Zr2NiZn in P4/mmm; r²SCAN; g(E_F): 0.64 per eV per atom
åkermanite-type MnBa2Ge2O7; r2SCAN+U and HSE06; largest longitudinal piezoelectric stress constant: 0.04 C/m2; maximum d_33 over all directions: 0.7 pC/N; largest shear piezoelectric strain coefficient: 2.8 pC/N; absolute value of the hydrostatic piezoelectric charge coefficient: 0.0 pC/N; largest longitudinal piezoelectric voltage constant: 8.3 mV m/N; largest squared thickness coupling factor: 0.0 %
Bi3La4As in Cmmm; r2SCAN+rVV10; absorption cross section per particle volume (C_abs/V) for a small sphere immersed in water, 400 to 700 nm: 10 μm²/μm³; absorption cross section per particle volume (C_abs/V) for a small sphere immersed in water, 700 to 1350 nm: 4.9 μm²/μm³
Pd2Fe in Pnma; r²SCAN; shear modulus G: 55 GPa; E-modulus: 151 GPa
Mg19SiN10S2 in P63/mmc, (0001) surface plane; r²SCAN (remark: may be polar); surface formation energy: 1.28 J/m2
SnLaO in P4/nmm; r²SCAN; V/N: 23.5 Å3/atom
film of tetragonal Ba2ZrO4 (001) on tetragonal ZrO2 (001); r2SCAN+rVV10; ideal work of separation: 0.371 J/m2; d_min (film–substrate): 2.89 Å; interface dipole Δ: -0.687 eV
Ag2Ba2SbP in P-6m2; r2SCAN + SOC; spin splitting ΔE_VB: 0.00 meV; conduction-band spin splitting: 0.00 meV
SnGe4Te4Se in R3m; r2SCAN+rVV10; ΔE_hull: 33 meV/atom; cohesive energy (E_coh): 3.36 eV atom⁻¹; density: 6.09 g cm⁻³; SOC-corrected formation energy: -0.111 eV atom⁻¹
In3WO7 in P1; r2SCAN+U; shear modulus G: 70.8 GPa; E-modulus: 187 GPa; Poisson's ratio σ: 0.32; density: 7.94 g cm⁻³; incompressibility K: 172 GPa; elastic anisotropy (universal index): 0.52
In4AgPd2Rh in R-3m; r²SCAN; Rh–In nearest-neighbor distance: 2.75 Å; Pd–In nearest-neighbor distance: 2.79 Å; Ag–In nearest-neighbor distance: 2.88 Å
MgTaN2 in P4/mmm; r²SCAN; g(E_F): 0.17 per eV per atom